HfBaOS₂ (P4/mmm), hole transport by r2SCAN with spin–orbit coupling => Seebeck coefficient at 300 K and a carrier concentration of 1e+18 cm⁻³ 625 uV/K, Seebeck coefficient at 300 K and a carrier concentration of 1e+19 cm⁻³ 430 uV/K, Seebeck coefficient at 300 K and a carrier concentration of 1e+20 cm⁻³ 252 uV/K, Seebeck coefficient at 300 K and a carrier concentration of 1e+21 cm⁻³ 104 uV/K
Sr4Ti3O10 (I4/mmm), electrons by HSE06 with spin–orbit coupling => Seebeck coefficient at 300 K and a carrier concentration of 1e+18 cm⁻³ -522 uV/K, Seebeck coefficient at 300 K and a carrier concentration of 1e+19 cm⁻³ -325 uV/K, Seebeck coefficient at 300 K and a carrier concentration of 1e+20 cm⁻³ -135 uV/K, Seebeck coefficient at 300 K and a carrier concentration of 1e+21 cm⁻³ -26 uV/K
OsSbSe (P21/c), holes by r2SCAN with spin–orbit coupling (remark: The undoped crystal's own electrons and holes change the coefficient by 10 μV/K or more up to 10¹⁸ per cm³ at 900 K, and the second set's often at heavier doping and lower temperature too. Those values hang on the gap, and on giving electrons and holes the same relaxation time. r2SCAN usually makes a gap too narrow. HSE06 gives these bands a gap of 1.63 eV) => Seebeck coefficient at 300 K and a carrier concentration of 1e+18 cm⁻³ 628 uV/K, Seebeck coefficient at 300 K and a carrier concentration of 1e+19 cm⁻³ 432 uV/K, Seebeck coefficient at 300 K and a carrier concentration of 1e+20 cm⁻³ 252 uV/K, Seebeck coefficient at 300 K and a carrier concentration of 1e+21 cm⁻³ 100 uV/K
AlGa₂InO₆ (C2/c), hole transport by HSE06 with spin–orbit coupling => Seebeck coefficient at 300 K and a carrier concentration of 1e+18 cm⁻³ 693 uV/K, Seebeck coefficient at 300 K and a carrier concentration of 1e+19 cm⁻³ 495 uV/K, Seebeck coefficient at 300 K and a carrier concentration of 1e+20 cm⁻³ 297 uV/K, Seebeck coefficient at 300 K and a carrier concentration of 1e+21 cm⁻³ 109 uV/K
hexagonal tungsten disilicide, n-type conduction by HSE06 with spin–orbit coupling => Seebeck coefficient at 300 K and a carrier concentration of 1e+18 cm⁻³ -480 uV/K, Seebeck coefficient at 300 K and a carrier concentration of 1e+19 cm⁻³ -286 uV/K, Seebeck coefficient at 300 K and a carrier concentration of 1e+20 cm⁻³ -137 uV/K, Seebeck coefficient at 300 K and a carrier concentration of 1e+21 cm⁻³ -71 uV/K
Al₂ZnGeN₄ (I-42m), n-type conduction by r2SCAN with spin–orbit coupling => Seebeck coefficient at 300 K and a carrier concentration of 1e+18 cm⁻³ -329 uV/K, Seebeck coefficient at 300 K and a carrier concentration of 1e+19 cm⁻³ -148 uV/K, Seebeck coefficient at 300 K and a carrier concentration of 1e+20 cm⁻³ -40 uV/K
CH₄LiO₃P (P2₁/c), n-type conduction by HSE06 with spin–orbit coupling => Seebeck coefficient at 300 K and a carrier concentration of 1e+18 cm⁻³ -433 uV/K, Seebeck coefficient at 300 K and a carrier concentration of 1e+19 cm⁻³ -240 uV/K, Seebeck coefficient at 300 K and a carrier concentration of 1e+20 cm⁻³ -83 uV/K, Seebeck coefficient at 300 K and a carrier concentration of 1e+21 cm⁻³ -14 uV/K
BaAg2MgV2O8 (P-3), electrons by HSE06 with spin–orbit coupling => Seebeck coefficient at 300 K and a carrier concentration of 1e+18 cm⁻³ -512 uV/K, Seebeck coefficient at 300 K and a carrier concentration of 1e+19 cm⁻³ -318 uV/K, Seebeck coefficient at 300 K and a carrier concentration of 1e+20 cm⁻³ -166 uV/K, Seebeck coefficient at 300 K and a carrier concentration of 1e+21 cm⁻³ -109 uV/K
potassium yttrium borohydride (Cmcm), hole transport by HSE06 with spin–orbit coupling => Seebeck coefficient at 300 K and a carrier concentration of 1e+18 cm⁻³ 686 uV/K, Seebeck coefficient at 300 K and a carrier concentration of 1e+19 cm⁻³ 488 uV/K, Seebeck coefficient at 300 K and a carrier concentration of 1e+20 cm⁻³ 297 uV/K, Seebeck coefficient at 300 K and a carrier concentration of 1e+21 cm⁻³ 134 uV/K
IrSrP (P2₁3), n-type conduction by r2SCAN with spin–orbit coupling (remark: The undoped crystal's own electrons and holes change the coefficient by 10 μV/K or more up to 10²¹ per cm³ at 300 K, up to 10²¹ at 600 K and up to 10²¹ at 900 K, and the second set's often at heavier doping and lower temperature too. Those values, of which some even have their sign reversed, hang on the overlap, and on giving electrons and holes the same relaxation time. r2SCAN can close a real gap. HSE06 gives these bands no gap) => Seebeck coefficient at 300 K and a carrier concentration of 1e+18 cm⁻³ 3 uV/K, Seebeck coefficient at 300 K and a carrier concentration of 1e+19 cm⁻³ 3 uV/K, Seebeck coefficient at 300 K and a carrier concentration of 1e+20 cm⁻³ 3 uV/K, Seebeck coefficient at 300 K and a carrier concentration of 1e+21 cm⁻³ 3 uV/K
Cs2Pt3Se4 (Fmmm), holes by r2SCAN with spin–orbit coupling => Seebeck coefficient at 300 K and a carrier concentration of 1e+18 cm⁻³ 490 uV/K, Seebeck coefficient at 300 K and a carrier concentration of 1e+19 cm⁻³ 296 uV/K, Seebeck coefficient at 300 K and a carrier concentration of 1e+20 cm⁻³ 126 uV/K, Seebeck coefficient at 300 K and a carrier concentration of 1e+21 cm⁻³ 52 uV/K
silicon monotelluride (Cmc2₁), hole transport by HSE06 with spin–orbit coupling => Seebeck coefficient at 300 K and a carrier concentration of 1e+18 cm⁻³ 545 uV/K, Seebeck coefficient at 300 K and a carrier concentration of 1e+19 cm⁻³ 351 uV/K, Seebeck coefficient at 300 K and a carrier concentration of 1e+20 cm⁻³ 186 uV/K, Seebeck coefficient at 300 K and a carrier concentration of 1e+21 cm⁻³ 74 uV/K
ScLaGe₂O₇ (C2), n-type conduction by r2SCAN with spin–orbit coupling => Seebeck coefficient at 300 K and a carrier concentration of 1e+18 cm⁻³ -406 uV/K, Seebeck coefficient at 300 K and a carrier concentration of 1e+19 cm⁻³ -215 uV/K, Seebeck coefficient at 300 K and a carrier concentration of 1e+20 cm⁻³ -70 uV/K
PtCs₂C₂ (P-3m1), n-type conduction by HSE06 with spin–orbit coupling => Seebeck coefficient at 300 K and a carrier concentration of 1e+18 cm⁻³ -420 uV/K, Seebeck coefficient at 300 K and a carrier concentration of 1e+19 cm⁻³ -229 uV/K, Seebeck coefficient at 300 K and a carrier concentration of 1e+20 cm⁻³ -97 uV/K, Seebeck coefficient at 300 K and a carrier concentration of 1e+21 cm⁻³ -54 uV/K
InSr₃P₃ (Pnma), n-type conduction by r2SCAN with spin–orbit coupling => Seebeck coefficient at 300 K and a carrier concentration of 1e+18 cm⁻³ -434 uV/K, Seebeck coefficient at 300 K and a carrier concentration of 1e+19 cm⁻³ -242 uV/K, Seebeck coefficient at 300 K and a carrier concentration of 1e+20 cm⁻³ -91 uV/K, Seebeck coefficient at 300 K and a carrier concentration of 1e+21 cm⁻³ -15 uV/K
SnAgSc (P-62m), n-type conduction by HSE06 with spin–orbit coupling => Seebeck coefficient at 300 K and a carrier concentration of 1e+18 cm⁻³ -17 uV/K, Seebeck coefficient at 300 K and a carrier concentration of 1e+19 cm⁻³ -16 uV/K, Seebeck coefficient at 300 K and a carrier concentration of 1e+20 cm⁻³ -16 uV/K, Seebeck coefficient at 300 K and a carrier concentration of 1e+21 cm⁻³ -3 uV/K
Ba3CrO6 (Cmc21), electrons by r2SCAN with spin–orbit coupling (remark: The undoped crystal's own electrons and holes change the coefficient by 10 μV/K or more up to 10¹⁹ per cm³ at 600 K and up to 10²⁰ at 900 K, and the second set's often at heavier doping and lower temperature too. Those values, of which some even have their sign reversed, hang on the gap, and on giving electrons and holes the same relaxation time. r2SCAN usually makes a gap too narrow. HSE06 gives these bands a gap of 1.86 eV; The electrons are so heavy that they may hop rather than move in bands, which the calculation assumes) => Seebeck coefficient at 300 K and a carrier concentration of 1e+18 cm⁻³ -779 uV/K, Seebeck coefficient at 300 K and a carrier concentration of 1e+19 cm⁻³ -580 uV/K, Seebeck coefficient at 300 K and a carrier concentration of 1e+20 cm⁻³ -382 uV/K, Seebeck coefficient at 300 K and a carrier concentration of 1e+21 cm⁻³ -186 uV/K
SnZrO₄ (C2/c), hole transport by HSE06 with spin–orbit coupling => Seebeck coefficient at 300 K and a carrier concentration of 1e+18 cm⁻³ 659 uV/K, Seebeck coefficient at 300 K and a carrier concentration of 1e+19 cm⁻³ 461 uV/K, Seebeck coefficient at 300 K and a carrier concentration of 1e+20 cm⁻³ 269 uV/K, Seebeck coefficient at 300 K and a carrier concentration of 1e+21 cm⁻³ 128 uV/K
Ba3HfTi2O9 (P-3m1), holes by r2SCAN with spin–orbit coupling => Seebeck coefficient at 300 K and a carrier concentration of 1e+18 cm⁻³ 745 uV/K, Seebeck coefficient at 300 K and a carrier concentration of 1e+19 cm⁻³ 547 uV/K, Seebeck coefficient at 300 K and a carrier concentration of 1e+20 cm⁻³ 350 uV/K, Seebeck coefficient at 300 K and a carrier concentration of 1e+21 cm⁻³ 164 uV/K
Cd₇MgTe₈ (F-43m), n-type conduction by r2SCAN with spin–orbit coupling => Seebeck coefficient at 300 K and a carrier concentration of 1e+18 cm⁻³ -211 uV/K, Seebeck coefficient at 300 K and a carrier concentration of 1e+19 cm⁻³ -71 uV/K
GaMgY (P-62m), hole transport by HSE06 with spin–orbit coupling => Seebeck coefficient at 300 K and a carrier concentration of 1e+18 cm⁻³ -11 uV/K, Seebeck coefficient at 300 K and a carrier concentration of 1e+19 cm⁻³ -11 uV/K, Seebeck coefficient at 300 K and a carrier concentration of 1e+20 cm⁻³ -10 uV/K, Seebeck coefficient at 300 K and a carrier concentration of 1e+21 cm⁻³ 22 uV/K
CaH4P2O8 (P-1), holes by HSE06 with spin–orbit coupling (remark: The holes are so heavy that they may hop rather than move in bands, which the calculation assumes) => Seebeck coefficient at 300 K and a carrier concentration of 1e+18 cm⁻³ 746 uV/K, Seebeck coefficient at 300 K and a carrier concentration of 1e+19 cm⁻³ 548 uV/K, Seebeck coefficient at 300 K and a carrier concentration of 1e+20 cm⁻³ 350 uV/K, Seebeck coefficient at 300 K and a carrier concentration of 1e+21 cm⁻³ 154 uV/K
HfLa₂N₂S₂ (I4/mmm), hole transport by r2SCAN with spin–orbit coupling (remark: The undoped crystal's own electrons and holes change the coefficient by 10 μV/K or more up to 10¹⁸ per cm³ at 900 K, and the second set's often at heavier doping and lower temperature too. Those values hang on the gap, and on giving electrons and holes the same relaxation time. r2SCAN usually makes a gap too narrow. HSE06 gives these bands a gap of 1.62 eV) => Seebeck coefficient at 300 K and a carrier concentration of 1e+18 cm⁻³ 436 uV/K, Seebeck coefficient at 300 K and a carrier concentration of 1e+19 cm⁻³ 246 uV/K, Seebeck coefficient at 300 K and a carrier concentration of 1e+20 cm⁻³ 90 uV/K, Seebeck coefficient at 300 K and a carrier concentration of 1e+21 cm⁻³ 29 uV/K
Mg(BF4)F (C2/c), holes by HSE06 with spin–orbit coupling (remark: The holes are so heavy that they may hop rather than move in bands, which the calculation assumes) => Seebeck coefficient at 300 K and a carrier concentration of 1e+18 cm⁻³ 852 uV/K, Seebeck coefficient at 300 K and a carrier concentration of 1e+19 cm⁻³ 654 uV/K, Seebeck coefficient at 300 K and a carrier concentration of 1e+20 cm⁻³ 455 uV/K, Seebeck coefficient at 300 K and a carrier concentration of 1e+21 cm⁻³ 256 uV/K